- Co₂Ru₂TaTi [Imm2]: rev-vdW-DF2 unit cell volume (Z = 2) 165.8 Å³, volume per atom 13.81 Å³
- BaSeS2 [P-421m]: r²SCAN+rVV10 unit cell volume 203.2 Å³, number of atoms in the cell 8, volume per atom 25.40 Å³